First-principles data

Calculations on Tm2GeTe4 (Pc, monoclinic) with r2SCAN+rVV10 yield a cell volume (Z = 8) of 1756 Å³.
Calculations on zinc-blende ZnS (F-43m) with GGA-PBEsol yield a cell volume (8 atoms) of 153.8 Å³ and a volume per atom of 19.23 Å³.
With PET-OMat-S (machine-learned potential), we obtain for Pt2AuGa3 (C2, monoclinic) (remark: doubtful: it relaxed to a cell whose proportions differ from the given one's by over 8%) a cell volume (12 atoms) of 218.3 Å³.
With PET-OMat-S (machine-learned potential), we obtain for CsKNaP (P-3m1, trigonal) (remark: doubtful: it relaxed to a cell whose proportions differ from the given one's by over 8%) a cell volume of 312.9 Å³, a number of atoms in the cell of 8 and a volume per atom of 39.12 Å³.
With r²SCAN, we obtain for Mg3Ca (Fm-3m, cubic) a cell volume of 414.1 Å³ and a number of atoms in the cell of 16.
With r²SCAN, we obtain for SrPbMgH6 (P3m1, trigonal) a cell volume (Z = 1) of 111.9 Å³.
Calculations on CsNb3O8 (Cmcm, orthorhombic) with HSE06 yield a cell volume (Z = 4) of 787.7 Å³.
With r2SCAN+rVV10, we obtain for Tl8S3Cl2 (C2/m, monoclinic) a cell volume of 794.8 Å³ and a number of formula units Z of 2.
Calculations on Mg3Y2Sc (P4/mmm, tetragonal) with GGA-PBEsol yield a cell volume of 151.6 Å³, a number of formula units Z of 1 and a volume per atom of 25.27 Å³.
With r²SCAN, we obtain for TlAlTeO6 (P321, trigonal) a cell volume of 309.7 Å³, a number of formula units Z of 3 and a volume per atom of 11.47 Å³.
Calculations on CuGaSeTe (I2_12_12_1, orthorhombic) with HSE06 yield a cell volume (16 atoms) of 397.9 Å³ and a volume per atom of 24.87 Å³.
With r2SCAN+rVV10, we obtain for CuSi4O8N2Cl (P2_1/m, monoclinic) a cell volume of 486.1 Å³, a number of atoms in the cell of 32 and a volume per atom of 15.19 Å³.
With r²SCAN, we obtain for antiperovskite Li3OBr (Pm-3m, cubic) a cell volume (Z = 1) of 61.75 Å³ and a volume per atom of 12.35 Å³.
Calculations on PdAg3 (Pm-3m, cubic) with vdW-DF3-opt2 yield a cell volume (Z = 1) of 66.20 Å³ and a volume per atom of 16.55 Å³.
Calculations on CaPtAs2 (P2/m, monoclinic) with r²SCAN yield a cell volume of 87.08 Å³ and a number of formula units Z of 1.
With GGA-PBEsol, we obtain for YbPdAg4 (F-43m) a cell volume (Z = 4) of 441.4 Å³.